Simulation summary

formula	space group	theory	conventional cell volume (18 atoms) [Å³]	volume per atom [Å³]
Cs2GeClBr5	#107	HSE06 hybrid DFT	650.2	36.12